According to r2SCAN meta-GGA, copper manganese antimonide (MnCuSb) in P4/nmm has a cell volume (6 atoms) of 107.4 Å³.
According to HSE06+D3, Hf₄Se₉SnTe in Cm has a cell volume of 795.0 Å³ and a number of formula units Z of 2.